orthorhombic lanthanum ferrite (100) surface (Pnma), terminated by 2 O, with La beneath, from the bulk band edges by r2SCAN+U -> surface electron affinity 3.2 eV
vacancy-ordered double perovskite cesium tin(IV) chloride (110) surface, terminated by 2 Cl, with Cs2SnCl2 beneath, from the bulk band edges by HSE -> valence band maximum below the vacuum level 8.3 eV
C14H10BrN3O3 (P1) by r2SCAN+rVV10 -> electron mass 2° off the a-axis 6.3 m_0, effective mass of electrons normal to the (010) plane 8.4 m_0
4H-silicon carbide by r²SCAN -> shear modulus G 204 GPa, Young's modulus 472 GPa [measured: Young's modulus = 480 GPa (4H, single crystal, 298 K, p-type layer, doubly-clamped beams, resonant beam frequency); SiC (phase not stated): shear modulus = 187 GPa (ceramic)]
c-silicon, Sb-Si pair (Sb_{Si}–Si_{i}) by r²SCAN -> ε(3+/2+) − Ev -0.02 eV
SrRhBi (P21/c) by r2SCAN+rVV10 -> shear modulus G 17 GPa, Young's modulus 46 GPa
ScZn2Ge2 (Cmcm) by r²SCAN -> absorption cross section per unit volume of a small sphere in water from 400 to 700 nm 10 μm²/μm³, absorption cross section per unit volume of a small sphere in water from 700 to 1350 nm 4.2 μm²/μm³
CaFe4Sb12 (Im-3) by PET-OMat-S (machine-learned potential) -> heat of formation -0.2 eV per atom
La4In (P21/c) by r²SCAN -> bulk modulus B0 34 GPa
cubic BaNbO3(100) contact on tetragonal AgIn5Se8(001) by r2SCAN+rVV10 with HSE06 band edges (remark: this method failed a lab check: a barrier's change between two metals on one substrate) -> n-type Schottky barrier height -0.16 eV, p-type Schottky barrier height 1.34 eV
CaMo2O5(SeO3)2 (P-1) by r2SCAN+rVV10 -> Mo 4d orbital occupancy per atom 3.4, centre of gravity of the occupied Mo 4d states with respect to the top of the valence band -4.09 eV, Se 4p orbital occupancy per atom 2.1, centre of gravity of the occupied Se 4p states with respect to the top of the valence band -4.70 eV, O 2p orbital occupancy per atom 4.8, centre of gravity of the occupied O 2p states with respect to the top of the valence band -2.56 eV
rhenium tetraphosphide (ReP4) (Pbca) by r2SCAN shifted to the HSE06 gap -> theoretical blueshift of the absorption onset from the bandgap 0.35 eV, threshold energy for direct absorption of 10 per micrometer 2.16 eV, direct absorption coefficient at 589 nm 7.3 per μm, maximum theoretical PV efficiency for a 0.5-micrometer-thick absorber (direct absorption only) 23.5 %
half-Heusler HoNiSb by r²SCAN -> Froehlich coupling parameter of the electron polaron 0.211, electron polaron stabilization energy 5.0 meV, hole Fröhlich coupling constant 0.127, Eb (hole polaron) 3.0 meV, hole-polaron mass m_pol 0.33 m_0, effective LO phonon energy ħω_LO 24 meV
SrAgSn3 (I4mm) by r2SCAN+rVV10 -> shear modulus G 11 GPa, Young's modulus 30 GPa
Sc4HfRu (P4/mmm) by r²SCAN -> interband imaginary permittivity ε″ at 0.5 eV 73, interband imaginary permittivity ε″ at 0.75 eV 52, interband imaginary permittivity ε″ at 1 eV 32, interband imaginary permittivity ε″ at 1.25 eV 32, interband imaginary permittivity ε″ at 1.5 eV 23, interband imaginary permittivity ε″ at 2 eV 13
SrLa3Cr4O12 (110) surface (Cm), terminated by 2 O, with O, SrLaCr2, O, 2 O, 2 O and O beneath by r²SCAN -> vacuum work function 4.8 eV
Pd3Au4AgSn8 (P-3m1), Sb substituting for Sn (site 4 of 4), 1 in 24 by GGA-PBEsol -> electronic DOS in a window of about ±0.4 eV centered on the Fermi energy 0.360 states/eV per atom
YScCr2Si2C (Cm) by r²SCAN -> heat of formation -0.6 eV per atom
C5H11Cl2N3 (P21) by r2SCAN+rVV10 shifted to the HSE06 gap -> index of refraction at 589 nm along a principal axis tilted 38° from a 1.63, index of refraction along b at a wavelength of 589 nm 1.70, n(589 nm) at 36° from c 1.74
ZnSiO3 (Amm2), on the lattice of ZnGeO3 by GGA-PBEsol -> bulk modulus B0 62 GPa [measured: unstrained ZnSiO3 (ilmenite): bulk modulus = 216 GPa (K' assumed 4, static compression XRD)]
Sr2Rh (Fm-3m) by r²SCAN -> ρ 4.78 g/cc, energy relative to competing phases 94 meV atom⁻¹, E_coh 3.12 eV per atom, DOS at EF 1.11 per eV per atom
In0.3125Ga0.6875As/GaP0.5Sb0.5 heterojunction, coherently strained to (001)-oriented In0.625Ga0.375P by HSE06 + spin-orbit coupling -> conduction-band edge of GaP0.5Sb0.5 above that of In0.3125Ga0.6875As 0.725 eV, valence-band edge of In0.3125Ga0.6875As above that of GaP0.5Sb0.5 -0.242 eV, theoretical band gap of In0.3125Ga0.6875As 0.840 eV, theoretical band gap of GaP0.5Sb0.5 1.32 eV
BaSn3S4 (Cmcm) by r2SCAN+rVV10 shifted to the HSE06 gap -> refractive index n (λ → ∞) 3.05, high-frequency relative permittivity 9.29, n at 589 nm 3.43, long-wavelength birefringence 0.634, double refraction for 589 nm light 0.498, threshold energy for direct absorption of 1 per micrometer 1.14 eV
C11H10Cl2N2NiO (P-1) by r2SCAN+rVV10 -> VB effective density of states at room temperature 9.3e+19 per cm³, splitting between the top valence band and the next same-spin band 0.16 eV, absolute VBM↑–VBM↓ separation 0.10 eV